Simulation summary

When Ca2Au3ZnSi4 [P-4m2] is calculated with DFT (r2SCAN), the density is 7.60 g cm⁻³. When Rh2Si3Bi [P21/m] is calculated with DFT (r2SCAN), the density is 7.88 g cm⁻³, the ΔE vs. competing phases is 99 meV/atom, the cohesive energy is 5.00 eV atom⁻¹ and the N(E_F) is 0.34 per eV per atom. When CoRhGe2 [P21/m, No. 11] is calculated with DFT (r2SCAN), the density is 9.01 g cm⁻³, the ΔE vs. competing phases is 18 meV/atom, the cohesive energy is 4.79 eV atom⁻¹ and the N(E_F) is 0.31 per eV per atom. When InSb3Se6 [P21/m, No. 11] is calculated with r²SCAN+rVV10, the density is 5.75 g cm⁻³, the ΔE vs. competing phases is 12 meV/atom and the cohesive energy is 3.10 eV atom⁻¹.